DFT results

formula  symmetry  functional  wavelength at the reflectance minimum [nm]  reflectivity at the dip wavelength [%]
AsN2Se2  C2/m  r²SCAN+rVV10  520  23